r2SCAN+U gives perovskite RbMnF3 a calculated band gap of 4.45 eV.

hybrid DFT (HSE06) gives Al6SbAs5 (Cm) a calculated band gap of 0.63 eV.

hybrid DFT (HSE06) gives rhombohedral CdMoF6 (R-3, no. 148) a calculated band gap of 2.27 eV.

r2SCAN+U gives orthorhombic Y4Mo4O11 (Pbam, no. 55) a calculated band gap of 1.47 eV.

r2SCAN+rVV10 predicts that Rb2ZnSnSe4 (I-42m) has a calculated band gap of 2.17 eV.

hybrid DFT (HSE06) predicts that rhombohedral Cs5AgBi2 (R-3m, no. 166) has a calculated band gap of 1.00 eV.

r2SCAN+rVV10 gives orthorhombic CsBiMn4Te3 (Amm2, no. 38) a calculated band gap of 1.04 eV.

PBE0 predicts that KH (Fm-3m) has a calculated band gap of 5.21 eV.

As measured, Ge2Se3 (amorphous) has an optical gap of 1.8 eV. hybrid DFT (HSE06) gives trigonal Ge2Se3 (P-31m, no. 162) a calculated band gap of 1.30 eV.

hybrid DFT (HSE06) gives monoclinic BeAl2SiO6 (C2, no. 5) a calculated band gap of 6.85 eV.

DFT (r2SCAN) gives tetragonal KNaLi2S2 (P4mm, no. 99) a calculated band gap of 3.40 eV.

hybrid DFT (HSE06) predicts that monoclinic SrNi2BiSb (P21/m, no. 11) has a calculated band gap of 0.00 eV.